Calculated properties

| Compound | Space group | Functional | Result |
|---|---|---|---|
| Ag1 Al1 Hf1 Pd1 | P-43m, #215 | MACE-MPA-0 (machine-learned potential) | cell volume V 277.1 Å³; number of formula units Z 4 |
| KMgSb | P4/nmm | LAK | cell volume V 194.0 Å³; number of atoms in the cell 6 |
| Cr1 F4 Rb1 Tl1 | I-4m2, #119 | r²SCAN+U | cell volume V (14 atoms) 273.0 Å³ |
| Li2MgIn | Fm-3m | DFT-PBEsol | cell volume V (16 atoms) 295.2 Å³ |
| Mn1 Sb4 | C2/m, #12 | PET-OMat-S (machine-learned potential) | cell volume V (Z = 2) 268.8 Å³ |
| PbMgSe2 | R3m | rev-vdW-DF2 | cell volume V (hexagonal axes, Z = 3) 349.6 Å³; volume per atom 29.13 Å³ |
| As2 In3 P1 Te3 Zn3 | Cm, #8 | DFT-PBEsol | cell volume V 662.4 Å³; number of atoms in the cell 24 |
| S1 Se1 Sn2 | Pmn21, #31 | DFT (LDA) | cell volume V (8 atoms) 194.5 Å³ |
| BaCa2Cl6 | P-31m | DFT-r2SCAN | cell volume V 285.2 Å³; number of atoms in the cell 9 |
| Ca1 O6 Sc1 Ti1 Y1 | Pc, #7 | DFT-r2SCAN | cell volume V 234.0 Å³; number of atoms in the cell 20 |
| zinc-blende boron nitride | - | PBE+D3 | cell volume V 47.21 Å³; number of atoms in the cell 8 |
| N2 Na2 O2 Zr3 | P-3m1, #164 | r²SCAN+rVV10 | cell volume V 126.7 Å³; number of atoms in the cell 9 |
| Br4 Cl2 Cs2 Te1 | I4/mmm, #139 | DFT-PBEsol | cell volume V 619.8 Å³; number of formula units Z 2; volume per atom 34.43 Å³ |
| lillianite Pb3Bi2S6 | - | BLYP | cell volume V (Z = 4) 1265 Å³ |
| Ni4CuAl5 | P4/mmm | DFT-PBEsol | cell volume V 119.3 Å³; number of formula units Z 1 |
| AlB2-type MgB2 | P6/mmm | PBE0 | cell volume V (3 atoms) 28.56 Å³ |